Simulation summary

Formula  Symmetry  Case  Functional  Remark  Result
film of orthorhombic TiGe2(111) on orthorhombic Sr2Ge(100)  -  -  r2SCAN+rVV10  -  closest atomic contact across the interface 2.39 Å; interfacial dipole energy 2.21 eV
Pt6La2As  C2/m, no. 12  -  DFT (r2SCAN)  -  lanthanum 5d density of states at the Fermi energy per eV per lanthanum atom 0.27; lanthanum 4f density of states at the Fermi energy per eV per lanthanum atom 0.038; platinum 5d density of states at the Fermi energy per eV per platinum atom 0.26; arsenic 4s density of states at the Fermi energy per eV per arsenic atom 0.056; arsenic 4p density of states at the Fermi energy per eV per arsenic atom 0.38
LaK3Si2O7  P63/mmc, no. 194  -  DFT (r2SCAN)  -  lanthanum electric field gradient (Vzz) -6.94 ×10²¹ V/m²; asymmetry parameter η of the La EFG tensor 0.00; absolute value of eQV_zz/h at the lanthanum nucleus 34.5 MHz; highest-frequency La NQR line 7.40 MHz; silicon electric field gradient (Vzz) 2.37 ×10²¹ V/m²; asymmetry parameter η of the Si EFG tensor 0.00
hexagonal boron nitride  -  N vacancy (VN), in the growth regime where the defect forms most readily  r2SCAN+rVV10 with HSE06 band edges  The perfect crystal gains by a distortion that a defect or a carrier set off in another calculation, so it is probably unstable at 0 K, and these numbers are for the undistorted form  defect formation energy ΔHD,q (q = +1, EF = EV) 2.08 eV; defect formation energy ΔHD,q (q = 0, EF = EV) 5.25 eV; defect formation energy ΔHD,q (q = -1, EF = EV) 9.53 eV
UH2Br2  C2/m  -  hybrid DFT (HSE06)  -  computed Eg 2.61 eV
dicobalt boride (Co2B)  I4/mcm, no. 140  dilute limit of Pt doping  DFT (r2SCAN)  it replaces Co  heat of solution ΔH_sol at the solubility limit 1.13 eV; volume change ΔV 6.4 Å³ per solute atom; solute magnetic moment 0.2 μ_B
InNiKCl6  P312, no. 149  -  r2SCAN+U+rVV10  -  energy above hull (E_hull) 12 meV atom⁻¹; ρ 2.94 g/cm^3
Rb2KTlF6  P21/c  -  DFT (r2SCAN)  -  rubidium electric field gradient (Vzz) -2.36 ×10²¹ V/m²; asymmetry parameter η of the Rb EFG tensor 0.08; absolute value of eQV_zz/h at the rubidium nucleus 7.63 MHz; highest-frequency Rb NQR line 3.82 MHz; potassium electric field gradient (Vzz) -0.41 ×10²¹ V/m²; asymmetry parameter η of the K EFG tensor 0.74